{"compound": "ZrIn2Ga", "space_group": "I4/mmm, #139", "method": "r²SCAN", "cell volume [Å³]": 165.0, "number of atoms in the cell": 8, "volume per atom [Å³]": 20.62}